## strontium cobalt zinc phosphide SrCoZnP [P4/nmm]
r²SCAN+rVV10 results
density of states at the Fermi energy: 0.44 per eV per atom

## ordered Sc0.75In0.25N [Pmmm], +2.4% biaxial strain in the (010) plane
DFT-PBEsol results
min. optical phonon freq. at Γ (imag. as negative): 104.0 1/cm

## AuAsO2 [C2], at 600 K
r²SCAN+rVV10 results
lattice thermal conductivity along the a axis: 1.8 W m-1 K-1
b-axis lattice thermal conductivity: 0.90 W m-1 K-1
κph ∥ c: 0.70 W m-1 K-1

## ZrCuSi [P4/nmm]
DFT-r2SCAN results
magnitude of CQ(Cu): 4.74 MHz
position of the highest-frequency peak in the copper NQR spectrum: 2.37 MHz
Vzz(Si): 0.97 ×10²¹ V/m²
Si-site field-gradient asymmetry parameter: 0.00

## Sr4Cr3O9 [P1]
r²SCAN+U results
minimum Cr–O interatomic distance: 1.89 Å
minimum Sr–O interatomic distance: 2.40 Å

## ThFe4P12 [Im-3], holes
r²SCAN + spin-orbit coupling results
remark: The undoped crystal's own electrons and holes change the coefficient by 10 μV/K or more up to 10¹⁸ per cm³ at 900 K, and the second set's often at heavier doping and lower temperature too. Those values hang on the gap, and on giving electrons and holes the same relaxation time. r2SCAN usually makes a gap too narrow. HSE06 gives these bands a gap of 1.05 eV
thermoelectric power at 600 K and a carrier density of 1e+18 cm⁻³: 438 μV/K
thermoelectric power at 600 K and a carrier density of 1e+19 cm⁻³: 248 μV/K
thermoelectric power at 600 K and a carrier density of 1e+20 cm⁻³: 106 μV/K
thermoelectric power at 600 K and a carrier density of 1e+21 cm⁻³: 54 μV/K

## Mo2Si5C7 [R3m], In substituting for Mo (site 2 of 2), 12.5% In
r²SCAN+SOC results
N(E) within ~0.4 eV of EF: 0.222 states/eV per atom

## potassium zinc arsenide KZn4As3 [P4/mmm]
PET-OMat-S (machine-learned potential) results
remark: without LO-TO splitting
highest Γ-point phonon frequency: 210 1/cm

## sodium barium osmium oxide NaBa3OsO6 [R-3c]
DFT-r2SCAN results
Neel temperature: 63 K
mean-field estimate of the ordering temperature: 88 K
paramagnetic Curie–Weiss temperature: -90 K
bandwidth of spin-wave excitations: 15 meV
spin-wave velocity along the fastest direction: 11 km/s
magnon velocity (minimum): 6.5 km/s

## Y2TaIr3 intermetallic [P6_3/mmc], 193Ir Mössbauer parameters
DFT-r2SCAN results
δIS (Ir, rel. to Ir metal): 1.24 mm/s

## lithium barium palladium germanide LiBaPd2Ge2 [P-3m1]
DFT-r2SCAN results
σ_abs/V for a small spherical nanoparticle in water at λ = 400–700 nm: 32 μm²/μm³
σ_abs/V for a small spherical nanoparticle in water at λ = 700–1350 nm: 7.5 μm²/μm³

## barium cobalt plutonium oxide BaCoPuO5 [C2/c]
r²SCAN+U results
spontaneous magnetization: 0.45 T

## NiGa2Se4 [P-3m1]
r²SCAN+rVV10 shifted to the HSE06 gap results
static refractive index n(0): 2.86
electronic contribution to the dielectric constant: 8.20
refractive index n (λ = 589 nm): 3.52
long-wavelength refractive-index anisotropy: 0.060
birefringence (λ = 589 nm): 0.497
optical absorption edge at 1 μm⁻¹ (direct transitions only): 1.91 eV

## RhPt3Sn4 intermetallic [P2/m]
DFT-r2SCAN results
unscreened intraband plasma energy: 6.86 eV
minimum principal-axis bare plasma energy ħω_p,min: 5.42 eV
lowest plasmon frequency: 15.11 eV
plasmonic figure of merit −ε′/ε″ at 633 nm: 0.74
opaque-surface solar absorptance α_sol: 35 %

## Li2CeS3 [C2/m]
DFT-r2SCAN results
calculated Eg (direct): 1.42 eV

## lithium cerium magnesium germanide LiCeMg2Ge2 [P-3m1]
DFT-r2SCAN results
V/N: 21.1 Å³ per atom

## V2NbCo3 intermetallic [P4/mmm]
DFT-PBEsol results
shear sound speed (polycrystalline): 2.909 km/s
Debye characteristic temperature from elastic data: 423.0 K

## low-temperature clinopyroxene LiCrSi2O6(010), a half layer of Li2O4 termination above CrSi2O2, O, O, O, O, CrSi2O2 and Li2O4
r²SCAN+U results
μ_loc (topmost Cr atoms): 2.34 Bohr magnetons

## silver magnesium tin selenide Ag2MgSnSe4 [I-42m], point defect H_i
r²SCAN+rVV10, against HSE06's band edges results
depth ΔE of the deepest defect level from the closer of Ec and Ev: 0.06 eV
donor ionisation energy (EC − ED): 0.06 eV
acceptor ionization energy ΔEA from the valence band edge: 0.96 eV
formation energy of interstitial H⁺ with the Fermi level at the valence band maximum: 0.77 eV

## orthorhombic Y2W3O12, p-type carriers
DFT-HSE06 results
remark: The holes are so heavy that they may hop rather than move in bands, which the calculation assumes
thermoelectric power at 300 K and a carrier density of 1e+18 cm⁻³: 735 μV/K
thermoelectric power at 300 K and a carrier density of 1e+19 cm⁻³: 537 μV/K
thermoelectric power at 300 K and a carrier density of 1e+20 cm⁻³: 340 μV/K
thermoelectric power at 300 K and a carrier density of 1e+21 cm⁻³: 149 μV/K

## lutetium bismuth oxide LuBiO3 [C2/c], point defect N_O, site 8f at 0.08 0.17 0.08, in the growth that favours it most
r²SCAN with HSE06 band edges results
midgap formation energy: 3.38 eV

## ScCuIn intermetallic [P-6m2]
DFT-r2SCAN results
Vzz(Sc): -1.86 ×10²¹ V/m²
Sc-site field-gradient asymmetry parameter: 0.00
magnitude of CQ(Sc): 9.88 MHz
position of the highest-frequency peak in the scandium NQR spectrum: 2.12 MHz
Vzz(Cu): 4.53 ×10²¹ V/m²
Cu-site field-gradient asymmetry parameter: 0.00

## Ga3AlN4 [Cm]
DFT-r2SCAN results
band gap pressure coefficient: 36.3 meV/GPa
calculated bandgap volume deformation potential αV: -7.30 eV
calculated aV (lowest direct gap): -7.30 eV
bulk modulus: 201 GPa

## La4Al [C2/m]
DFT-r2SCAN results
C44: 31.2 GPa
C55: 13.5 GPa
C66: 13.6 GPa
C15: 6.9 GPa
C25: -3.8 GPa
C35: -9.8 GPa